At the the study of a defect (r2SCAN, against HSE06's band edges, with one trapped carrier's self-interaction removed) level, Ge on the Mo site in Sr3MoO6 (R-3) shows a defect formation enthalpy at mid-gap EF under the growth conditions most favourable to the defect of 2.93 eV.
According to the study of a defect (r2SCAN, against HSE06's band edges), an interstitial H atom in Be12GeSi8B3C9N3 (P63cm) has a defect formation enthalpy at mid-gap EF under the growth conditions most favourable to the defect of 2.44 eV.
According to the study of a defect (r2SCAN+rVV10, against HSE06's band edges, with one trapped carrier's self-interaction removed), Zn on the Ga site in Mg2GaSbN4 (Pc) has a defect formation enthalpy at mid-gap EF under the growth conditions most favourable to the defect of 1.27 eV.